Ge3Nb5 (I4/mcm, No. 140), +1% biaxial strain in the (100) plane | PBEsol | near-Fermi-level density of states (DOS, window half-width ≈ 0.4 eV): 0.456 states/eV per atom | total energy per atom referenced to zero strain: 3.986 meV per atom | mean biaxial stress (tension positive): 3.822 GPa